Simulation summary

Calculations on HgPtO$_{2}$ [R$\bar{3}$m] with r2SCAN meta-GGA yield a calculated electronic band gap of 0.00 eV.